DFT results

Calculations on orthorhombic U₄CoPt₃Sn₂ in Amm2 with GGA-PBEsol (remark: doubtful: the cell and its end members may not have kept one structure) yield a formation energy referenced to the P4/mbm phases of U₂Co₂Sn and U₂Pt₂Sn of 8.014 meV atom⁻¹.